rock-salt LuTe / PBEsol / unit cell volume: 210.5 Å³ / number of atoms in the cell: 8 / volume per atom: 26.31 Å³
MgTiAg4 [Cmmm] / r²SCAN / unit cell volume (Z = 2): 205.3 Å³
Mg2BaO3 [Immm] / PBEsol / unit cell volume (12 atoms): 157.0 Å³
Au9Pd2Li [P-3m1] / PBEsol / unit cell volume: 194.7 Å³ / number of formula units Z: 1
NiAs-type ScTe [P63/mmc] / rev-vdW-DF2 / unit cell volume: 100.9 Å³ / number of formula units Z: 2 / volume per atom: 25.23 Å³
MoYSbO6 [P-421m] / r2SCAN+U+rVV10 / unit cell volume (Z = 2): 255.1 Å³
TaNbCrFe [P4mm] / r²SCAN / unit cell volume: 58.22 Å³ / number of atoms in the cell: 4
Mn2Co2O7 [Fdd2] / PBE+U / unit cell volume (88 atoms): 1118 Å³
Cu4Cd4S7Se [P3m1] / r²SCAN / unit cell volume: 341.2 Å³ / number of formula units Z: 1
rock-salt CsH / RPBE / unit cell volume: 295.0 Å³ / number of atoms in the cell: 8 / volume per atom: 36.88 Å³
Hf9Ti3Os8Pd8 [C2/m] / r²SCAN / unit cell volume (56 atoms): 919.5 Å³
TaTi2YO8 [I-4m2] / r²SCAN / unit cell volume (24 atoms): 297.4 Å³
MnBiSbS4 [P21] / r2SCAN+rVV10 / unit cell volume (Z = 2): 329.1 Å³
ZrHfNiSi3 [Amm2] / HSE06 / unit cell volume (Z = 2): 194.6 Å³
Ni2MoSi2 [Ibam] / r²SCAN / unit cell volume (40 atoms): 489.2 Å³
Al4Ga2Sb3As3 [P3m1] / r2SCANh / unit cell volume (Z = 1): 308.5 Å³
Al2PSb [P-4m2] / PBEsol / unit cell volume: 98.23 Å³ / number of formula units Z: 1 / volume per atom: 24.56 Å³
Mo2GeSi3 [Aem2] / PBEsol / unit cell volume: 328.5 Å³ / number of formula units Z: 4
GaIn [Pm-3m] / PBE / unit cell volume: 46.64 Å³ / number of formula units Z: 1
Hf5Al [P-62m] / PET-OMAD-S (machine-learned potential) / unit cell volume (Z = 1): 124.0 Å³
CrMn2O4 [Cc] / PBE+U / unit cell volume: 321.7 Å³ / number of formula units Z: 4 / volume per atom: 11.49 Å³
Mo2LaLiO8 [I-4] / PBE / unit cell volume (Z = 2): 328.8 Å³
K2Mg2SbBi [Pmma] / PBEsol / unit cell volume: 385.7 Å³ / number of formula units Z: 2
WTi2Al3La4Ba2O18 [P-3] / HSE06 / unit cell volume (Z = 1): 353.4 Å³ / volume per atom: 11.78 Å³